DFT results

Formula & Space group & Case & Method & Remark & Result \\
\hline
Sr$_{2}$CN$_{2}$F$_{2}$ & P-3m1 & uniaxial strain ∥ [1-100]: -1% & optB88-vdW & - & lowest zone-center optical phonon frequency (negative if imaginary) 66.89 cm^-1 \\
ScAl3Si2O10 & Pnn2 & - & DFT (PBEsol) & - & lowest zone-center optical phonon frequency (negative if imaginary) 34.75 cm^-1; average electronic part of the relative permittivity 3.006; mean long-wavelength refractive index 1.734 \\
Mg4Pd3In & P4/mmm & - & PET-OMAD-S (machine-learned potential) & doubtful: it relaxed to a cell whose proportions differ from the given one's by over 8% & lowest zone-center optical phonon frequency (negative if imaginary) 75.80 cm^-1 \\
Zn$_{2}$IrSr & R3m & -4.5% biaxial (0001) strain at constant perpendicular cell length & HSE06 hybrid DFT & - & lowest zone-center optical phonon frequency (negative if imaginary) 53.72 cm^-1 \\
InNi$_{2}$Ta & Fm-3m & - & DFT-LDA & - & lowest zone-center optical phonon frequency (negative if imaginary) 143.5 cm^-1 \\
Sb$_{4}$AlNAs$_{4}$ & I-4 & uniaxial strain ∥ [110]: -0.5% & PET-OMAD-S (machine-learned potential) & doubtful: the cells may differ in a second way, such as a distortion that only some of them made, so their differences needn't come from the stated change & lowest zone-center optical phonon frequency (negative if imaginary) 51.99 cm^-1 \\
ZnCoZrSc & P4mm & applied [001]–[100] shear of +1.5% & PET-OMat-S (machine-learned potential) & - & lowest zone-center optical phonon frequency (negative if imaginary) 121.7 cm^-1 \\
Al$_{3}$AgTi$_{2}$ & Cmmm & - & DFT-LDA & - & lowest zone-center optical phonon frequency (negative if imaginary) 117.5 cm^-1 \\
Co3Cu5 & Pmm2 & - & EAM (force field) & - & lowest zone-center optical phonon frequency (negative if imaginary) 77.02 cm^-1 \\
Bi$_{2}$SrO$_{6}$ & P-31m & - & DFT (PBEsol) & - & lowest zone-center optical phonon frequency (negative if imaginary) 80.80 cm^-1 \\
Ga$_{2}$B$_{4}$As$_{3}$Sb$_{3}$ & P3m1 & (0001)-plane biaxial strain: -1% & DFT (PBEsol) & - & lowest zone-center optical phonon frequency (negative if imaginary) 46.13 cm^-1 \\
ordered Sn$_{0.5}$Ge$_{2.5}$N$_{4}$ & F-43m & (001)-plane biaxial strain: +1.6% & r2SCAN meta-GGA & - & lowest zone-center optical phonon frequency (negative if imaginary) 140.0 cm^-1; mean κ$_{lat}$ (T = 300 K) 26.00 W/mK; phonon thermal conductivity κ$_{ph}$ in the plane normal to c at 300 K 24.63 W/mK; c-axis lattice thermal conductivity at 300 K 28.73 W/mK; mean κ$_{lat}$ of the monoisotopic crystal at T = 300 K 27.14 W/mK \\